[r2SCAN] K2Bi(CO3)(PO4) (P2_1/m, #11): magnitude of the Bi quadrupole coupling constant = 253 MHz, highest Bi NQR frequency = 41.1 MHz, Vzz(C) = 3.89 ×10²¹ V/m², (Vxx − Vyy)/Vzz at the C site = 0.50, Vzz(P) = -2.21 ×10²¹ V/m², (Vxx − Vyy)/Vzz at the P site = 0.59
[r2SCAN+rVV10 with HSE06 band edges] R3m MoS2(0001) on R-3m SrNiF6(11-20): VBO (film − the substrate) = 3.09 eV, CBO (film − the substrate) = 0.668 eV
[r2SCAN] CuZnF6 (R-3): reflectance at a wavelength of 450 nm = 34 %, reflectance at a wavelength of 550 nm = 35 %, reflectance at a wavelength of 633 nm = 37 %, reflectance at a wavelength of 650 nm = 36 %
[r2SCAN with spin–orbit coupling] Na2PdP2O7 (C2/c, #15) (remark: The holes are so heavy that they may hop rather than move in bands, which the calculation assumes): intrinsic σ/τ at 900 K = 5.5e-05 ×10¹⁸ per Ω m s
[r2SCAN+rVV10] In2AlSb3 (I-4m2, #119) (remark: without LO-TO splitting): highest phonon wavenumber at q = 0 (without LO–TO splitting) = 312 cm⁻¹
[r2SCAN] MnPtCuGa (F-43m, #216): Mn–Cu nearest-neighbor distance = 2.62 angstrom, Pt–Cu nearest-neighbor distance = 2.62 angstrom, Pt–Ga nearest-neighbor distance = 2.62 angstrom
[r2SCAN] ThB12H12 (Cc, #9): number of 6d electrons per thorium atom in filled states = 2.0, centre of gravity of the occupied Th 6d states with respect to the top of the valence band = -4.41 eV, number of 5f electrons per thorium atom in filled states = 0.8, centre of gravity of the occupied Th 5f states with respect to the top of the valence band = -1.41 eV, number of 2p electrons per boron atom in filled states = 2.3, centre of gravity of the occupied B 2p states with respect to the top of the valence band = -7.40 eV
[r2SCAN+rVV10] NaSnS2 (R-3m, #166): density = 3.95 g/cm3, energy relative to the most stable decomposition products = 88 meV/atom, energy of cohesion = 3.52 eV/atom, DOS at the Fermi level = 0.55 per eV per atom